DFT results

We ran DFT-r2SCAN on KCdAsO₄ (R3̄) and found that its unit-cell volume (hexagonal axes) is 716.1 Å³, its number of formula units Z is 6 and its volume per atom is 17.05 Å³. When Zr₆Al₂P (P6̄2m) is calculated with DFT-r2SCAN, the cell volume V is 184.2 Å³ and the number of formula units Z is 1. When BaMgTaN₃ (Cmcm) is calculated with DFT-r2SCAN, the unit cell volume is 351.8 Å³ and the number of formula units Z is 4. We ran DFT-PBE on Sc3Ru3BP2 (P-62m) and found that its unit cell volume (9 atoms) is 128.0 Å³.